According to r2SCAN+rVV10, La8Sb3P3 (space group C2) has a unit-cell volume of 818.4 Å³ and a number of formula units Z of 2. According to PBEsol, BaZn (space group No. 221) has a volume of the conventional unit cell (2 atoms) of 63.54 Å³. At the r2SCAN level, Ce₂STeH₂ (space group No. 164) shows a unit cell volume (Z = 1) of 113.9 Å³. According to SevenNet-l3i5 (machine-learned potential), CaMg₂Bi₂ (space group No. 164) has a volume of the unit cell (Z = 1) of 154.1 Å³. According to PBEsol, CsTcBr6 (space group R-3m) has a volume of the unit cell (hexagonal axes) of 793.6 Å³ and a number of formula units Z of 3. At the PBEsol level, Pd₂PSb₂Br (space group No. 4) shows a cell volume (12 atoms) of 247.6 Å³ and a volume per atom of 20.63 Å³. At the GFN1-xTB (tight binding) level, Bi₂Se₂Te (space group No. 160) shows a unit cell volume (hexagonal axes, Z = 3) of 406.2 Å³. According to LDA, TaWS₃Te (space group No. 156) has a unit-cell volume (6 atoms) of 114.0 Å³.